DFT results

Calculations on monoclinic Ti4PtIn (No. 12) with DFT-r2SCAN yield an interband ε2 (0.5 eV) of 51, an interband ε2 (0.75 eV) of 46, an interband ε2 (1 eV) of 42, an interband ε2 (1.25 eV) of 36, an interband ε2 (1.5 eV) of 29 and an interband ε2 (2 eV) of 22. Calculations on tetragonal Hf5TaRu4 (No. 123) with DFT-r2SCAN yield an interband ε2 (0.5 eV) of 45, an interband ε2 (0.75 eV) of 34, an interband ε2 (1 eV) of 30, an interband ε2 (1.25 eV) of 31, an interband ε2 (1.5 eV) of 25 and an interband ε2 (2 eV) of 23. Calculations on cubic BiPdF6 (No. 225) with DFT-r2SCAN yield an interband ε2 (0.5 eV) of 11, an interband ε2 (0.75 eV) of 7.3, an interband ε2 (1 eV) of 5.1, an interband ε2 (1.25 eV) of 1.9, an interband ε2 (1.5 eV) of 0.32 and an interband ε2 (2 eV) of 0.40. With DFT-r2SCAN, we obtain for tetragonal Hf2FeIr (No. 123) an interband ε2 (0.5 eV) of 48, an interband ε2 (0.75 eV) of 33, an interband ε2 (1 eV) of 25, an interband ε2 (1.25 eV) of 20, an interband ε2 (1.5 eV) of 17 and an interband ε2 (2 eV) of 17.